First-principles data

Within HSE06+SOC, holes in Sn6SiO8 (F-43m, No. 216) is found to have a peak τ-scaled power factor σS²/τ at 300 K of 27 ×10¹⁰ W/(m K² s), a peak τ-scaled power factor σS²/τ at 600 K of 41 ×10¹⁰ W/(m K² s) and a peak τ-scaled power factor σS²/τ at 900 K of 45 ×10¹⁰ W/(m K² s). Within r2SCAN+SOC, holes in LuWO4Cl (P-1, No. 2) is found to have a peak τ-scaled power factor σS²/τ at 300 K of 21 ×10¹⁰ W/(m K² s), a peak τ-scaled power factor σS²/τ at 600 K of 27 ×10¹⁰ W/(m K² s) and a peak τ-scaled power factor σS²/τ at 900 K of 30 ×10¹⁰ W/(m K² s).